First-principles data

CuGa2Rh [No. 119] / SCAN+rVV10 / unit cell volume 105.2 Å³ / number of atoms in the cell 8 / volume per atom 13.14 Å³
PtSeTe [No. 156] / rev-vdW-DF2 / unit cell volume (3 atoms) 67.78 Å³
AuITe [No. 14] / optB86b-vdW / unit cell volume 402.1 Å³ / number of atoms in the cell 12
S4SnTa [No. 10] / PBE+D3(BJ) / unit cell volume 128.0 Å³ / number of formula units Z 1 / volume per atom 21.33 Å³
Cd3IO6 [No. 148] / r2SCAN / unit cell volume (hexagonal axes, 60 atoms) 848.4 Å³
TaRhNiCu [I-4m2] / optB88-vdW / unit cell volume (8 atoms) 108.7 Å³ / volume per atom 13.59 Å³
CoH6C4O6 [No. 14] / r2SCAN+rVV10 / unit cell volume 292.7 Å³ / number of atoms in the cell 34
LiRuBi2O6 [R3] / PBEsol (remark: not the ground state) / unit cell volume (hexagonal axes, Z = 3) 370.3 Å³